{"formula": "Y4Al2P", "sg": "C2/m", "xc": "DFT-r2SCAN", "stiffness coefficient c44 [GPa]": 53.0, "stiffness coefficient c55 [GPa]": 43.8, "stiffness coefficient c66 [GPa]": 62.3, "stiffness coefficient c15 [GPa]": -0.6, "stiffness coefficient c25 [GPa]": 0.2, "stiffness coefficient c35 [GPa]": 4.9}